Q: What does r2SCAN give for CaCO3-IIIb (space group P-1)?
A: The mean Bader basin volume (Ca) is 11.7 Å³, the mean Bader basin volume (C) is 3.0 Å³ and the mean Bader basin volume (O) is 14.5 Å³.

Q: What does r2SCAN+rVV10 give for orthorhombic C7H6CuN4 (space group #63)?
A: The mean Bader basin volume (Cu) is 12.2 Å³, the mean Bader basin volume (C) is 10.2 Å³, the mean Bader basin volume (N) is 11.7 Å³ and the mean Bader basin volume (H) is 6.8 Å³.

Task: estimate the r2SCAN result for Y6RuAg5 (space group Cmmm).
Answer: mean Bader basin volume (Y) 16.7 Å³, mean Bader basin volume (Ru) 31.3 Å³ and mean Bader basin volume (Ag) 29.1 Å³

Q: What does r2SCAN give for L12 Rh3Zr?
A: The mean Bader basin volume (Zr) is 11.7 Å³ and the mean Bader basin volume (Rh) is 16.3 Å³.

Task: estimate the r2SCAN+rVV10 result for SrCa2AgN (space group P4/mmm).
Answer: mean Bader basin volume (Sr) 20.7 Å³, mean Bader basin volume (Ca) 15.8 Å³, mean Bader basin volume (Ag) 49.0 Å³ and mean Bader basin volume (N) 21.0 Å³

Q: What does r2SCAN give for La13Mg3 (space group Amm2)?
A: The mean Bader basin volume (La) is 35.4 Å³ and the mean Bader basin volume (Mg) is 32.4 Å³.

Task: estimate the r2SCAN result for orthorhombic Au3In4Pd4 (space group #71).
Answer: mean Bader basin volume (Pd) 17.6 Å³, mean Bader basin volume (Au) 21.4 Å³ and mean Bader basin volume (In) 16.8 Å³

Task: estimate the r2SCAN result for monoclinic Ag3Ga2Zn6 (space group #12).
Answer: mean Bader basin volume (Ag) 17.2 Å³, mean Bader basin volume (Zn) 15.1 Å³ and mean Bader basin volume (Ga) 18.8 Å³

Task: estimate the r2SCAN+U result for MnSb3(PO4)4 (space group Pm).
Answer: mean Bader basin volume (Mn) 10.3 Å³, mean Bader basin volume (Sb) 17.4 Å³, mean Bader basin volume (P) 2.8 Å³ and mean Bader basin volume (O) 15.3 Å³

Task: estimate the r2SCAN result for orthorhombic O7RaSrTa2 (space group #71).
Answer: mean Bader basin volume (Ra) 28.6 Å³, mean Bader basin volume (Sr) 15.4 Å³, mean Bader basin volume (Ta) 9.1 Å³ and mean Bader basin volume (O) 14.4 Å³

Task: estimate the r2SCAN result for SrPt2Be2 (space group Fddd).
Answer: mean Bader basin volume (Sr) 18.1 Å³, mean Bader basin volume (Pt) 31.6 Å³ and mean Bader basin volume (Be) 2.9 Å³

Task: estimate the r2SCAN result for tetragonal EuPt2Si2 (space group #139).
Answer: mean Bader basin volume (Eu) 17.7 Å³, mean Bader basin volume (Pt) 21.8 Å³ and mean Bader basin volume (Si) 13.8 Å³

Q: What does r2SCAN+rVV10 give for trigonal Cl6KNaRu (space group #163)?
A: The mean Bader basin volume (K) is 21.3 Å³, the mean Bader basin volume (Na) is 9.2 Å³, the mean Bader basin volume (Ru) is 12.5 Å³ and the mean Bader basin volume (Cl) is 33.1 Å³.

Task: estimate the r2SCAN result for Rb2KAlH6 (space group Fm-3m).
Answer: mean Bader basin volume (Rb) 27.5 Å³, mean Bader basin volume (K) 20.3 Å³, mean Bader basin volume (Al) 4.7 Å³ and mean Bader basin volume (H) 13.3 Å³

Q: What does r2SCAN give for rhombohedral BaCa2Cu2Ge2 (space group #166)?
A: The mean Bader basin volume (Ba) is 28.9 Å³, the mean Bader basin volume (Ca) is 15.6 Å³, the mean Bader basin volume (Cu) is 22.4 Å³ and the mean Bader basin volume (Ge) is 33.8 Å³.

Task: estimate the r2SCAN+rVV10 result for C5H14Cl4N3Sb (space group P-1).
Answer: mean Bader basin volume (N) 12.6 Å³, mean Bader basin volume (H) 6.0 Å³, mean Bader basin volume (Sb) 20.8 Å³, mean Bader basin volume (C) 8.2 Å³ and mean Bader basin volume (Cl) 32.4 Å³

Task: estimate the r2SCAN result for SrAg4Al6 (space group P-6m2).
Answer: mean Bader basin volume (Sr) 19.2 Å³, mean Bader basin volume (Ag) 27.4 Å³ and mean Bader basin volume (Al) 13.0 Å³

Q: What does r2SCAN give for cubic Cu4RuSc (space group #216)?
A: The mean Bader basin volume (Sc) is 10.1 Å³, the mean Bader basin volume (Ru) is 19.3 Å³ and the mean Bader basin volume (Cu) is 12.4 Å³.

Task: estimate the r2SCAN result for orthorhombic AlGa2Sc6 (space group #71).
Answer: mean Bader basin volume (Sc) 16.0 Å³, mean Bader basin volume (Ga) 29.7 Å³ and mean Bader basin volume (Al) 39.3 Å³

Task: estimate the r2SCAN+rVV10 result for rhombohedral BaSe8Ti4 (space group #166).
Answer: mean Bader basin volume (Ba) 30.1 Å³, mean Bader basin volume (Ti) 9.8 Å³ and mean Bader basin volume (Se) 32.8 Å³

Task: estimate the r2SCAN result for tetragonal GaNbPd6 (space group #123).
Answer: mean Bader basin volume (Nb) 12.5 Å³, mean Bader basin volume (Pd) 15.8 Å³ and mean Bader basin volume (Ga) 12.5 Å³

Q: What does r2SCAN+rVV10 give for hexagonal Cs3STe2 (space group #189)?
A: The mean Bader basin volume (Cs) is 41.6 Å³, the mean Bader basin volume (Te) is 53.7 Å³ and the mean Bader basin volume (S) is 36.1 Å³.

Q: What does r2SCAN+rVV10 give for orthorhombic Cs2Se3 (space group #36)?
A: The mean Bader basin volume (Cs) is 38.8 Å³ and the mean Bader basin volume (Se) is 35.8 Å³.

Task: estimate the r2SCAN result for orthorhombic AgMg3Rh (space group #63).
Answer: mean Bader basin volume (Mg) 6.8 Å³, mean Bader basin volume (Rh) 35.8 Å³ and mean Bader basin volume (Ag) 29.9 Å³

Q: What does r2SCAN give for Sr2CuIO6 (space group I4/m)?
A: The mean Bader basin volume (Sr) is 16.2 Å³, the mean Bader basin volume (Cu) is 9.4 Å³, the mean Bader basin volume (I) is 9.3 Å³ and the mean Bader basin volume (O) is 12.9 Å³.

Task: estimate the r2SCAN result for orthorhombic Ag5In5Sr2 (space group #47).
Answer: mean Bader basin volume (Sr) 21.0 Å³, mean Bader basin volume (Ag) 23.0 Å³ and mean Bader basin volume (In) 25.9 Å³

Q: What does r2SCAN give for orthorhombic HfSc (space group #59)?
A: The mean Bader basin volume (Sc) is 14.9 Å³ and the mean Bader basin volume (Hf) is 31.6 Å³.

Q: What does r2SCAN give for monoclinic Ga2RuSc (space group #11)?
A: The mean Bader basin volume (Sc) is 11.2 Å³, the mean Bader basin volume (Ru) is 20.9 Å³ and the mean Bader basin volume (Ga) is 16.7 Å³.

Q: What does r2SCAN+rVV10 give for orthorhombic FrHPo (space group #38)?
A: The mean Bader basin volume (Fr) is 46.3 Å³, the mean Bader basin volume (H) is 8.7 Å³ and the mean Bader basin volume (Po) is 54.2 Å³.

Q: What does r2SCAN give for tetragonal Ca5CuIn4 (space group #123)?
A: The mean Bader basin volume (Ca) is 15.5 Å³, the mean Bader basin volume (Cu) is 32.9 Å³ and the mean Bader basin volume (In) is 40.2 Å³.

Q: What does r2SCAN give for tetragonal AgRh2Zn9 (space group #123)?
A: The mean Bader basin volume (Rh) is 17.5 Å³, the mean Bader basin volume (Ag) is 17.5 Å³ and the mean Bader basin volume (Zn) is 12.7 Å³.

Q: What does r2SCAN+rVV10 give for Sn4AsTe3 (space group P4/mmm)?
A: The mean Bader basin volume (Sn) is 24.8 Å³, the mean Bader basin volume (As) is 29.7 Å³ and the mean Bader basin volume (Te) is 35.6 Å³.